First-principles data

According to DFT-r2SCAN, Sr2MnPt7P3 in I-4m2 has a states at the Fermi level of 0.34 per eV per atom.

At the DFT-r2SCAN level, Sc4Rh2Pt3 in C2/m shows a states at the Fermi level of 0.40 per eV per atom.

At the DFT-r2SCAN level, Ca6Cu2Ga in Immm shows a states at the Fermi level of 0.66 per eV per atom.

At the DFT-r2SCAN level, Zr12Zn3Al in P4/mmm shows a states at the Fermi level of 0.82 per eV per atom.